Formula  Symmetry  Theory  Result
cubic Sm1 Te1  Fm-3m, No. 225  DFT (PBE)  unit cell volume 247.6 Å³; number of formula units Z 4
orthorhombic Ca3 O8 Sc4  Cmcm, No. 63  r2SCAN meta-GGA  unit cell volume (60 atoms) 722.4 Å³
Hf2ZrNbN4  I-4m2  PET-OMAD-S (machine-learned potential)  unit cell volume 180.2 Å³; number of formula units Z 2; volume per atom 11.26 Å³
monoclinic B2 Hf5 Ti2  P2<sub>1</sub>/m, No. 11  r2SCAN meta-GGA  unit cell volume 1230 Å³; number of formula units Z 8